[r²SCAN+U] wurtzite CoO (space group P63mc): density = 5.21 g/cm³, energy above competing phases = -72 meV/atom; vs lab value: CoO (fcc, Fm-3m): density = 6.45 g/cm³
[DFT (PBE)] RhPd6Pt (space group Fm-3m, no. 225): density = 12.80 g/cm³, energy above competing phases = 37 meV/atom, cohesive energy = 4.16 eV/atom, states at Fermi level = 2.09 per eV per atom
[r²SCAN+rVV10] Cs2TaS3 (space group C2/m, no. 12): density = 4.84 g/cm³, energy above competing phases = 53 meV/atom, cohesive energy = 4.63 eV/atom
[DFT (PBEsol)] NiRhAl2 (space group P4/mmm): density = 7.122 g/cm³, mean distance to the nearest neighbour = 2.537 Å, lattice constant a = 4.175 Å, lattice constant c = 2.884 Å, mean distance from the Ni site to its 12 nearest neighbours = 2.664 Å
[r²SCAN+rVV10] KSrSb (space group Pnma, no. 62): density = 3.51 g/cm³, energy above competing phases = -41 meV/atom, cohesive energy = 2.87 eV/atom
[r²SCAN+U+rVV10] K2CrCl4 (space group Cmce, no. 64): density = 2.39 g/cm³, energy above competing phases = 2 meV/atom
[DFT (r2SCAN)] TaRe2B6 (space group Cmcm, no. 63): density = 12.08 g/cm³, cohesive energy = 7.13 eV/atom, states at Fermi level = 0.24 per eV per atom
[DFT (r2SCAN)] Li2In3 (space group Cmmm, no. 65): density = 5.60 g/cm³, cohesive energy = 2.34 eV/atom, states at Fermi level = 0.348 per eV per atom
[r²SCAN+rVV10] SmBi3 (space group Pm-3m, no. 221): density = 10.75 g/cm³, energy above competing phases = 127 meV/atom, states at Fermi level = 0.60 per eV per atom
[DFT (r2SCAN)] ScP2 (space group Pnma, no. 62): density = 3.61 g/cm³, energy above competing phases = 159 meV/atom, cohesive energy = 4.57 eV/atom, states at Fermi level = 0.45 per eV per atom
[DFT (PBE)] Y2Se3 (space group R-3m, no. 166): density = 4.40 g/cm³, cohesive energy = 5.10 eV/atom; vs lab value: Y2Se3 (Fddd): density = 5.13 g/cm³
[DFT (r2SCAN)] LuIr3B2 (space group P6/mmm, no. 191): density = 16.25 g/cm³, energy above competing phases = -44 meV/atom, cohesive energy = 7.08 eV/atom, states at Fermi level = 0.30 per eV per atom